DFT results

According to r2SCAN, Cu3TaTeSe2S (space group Cm) has a static permittivity of 7.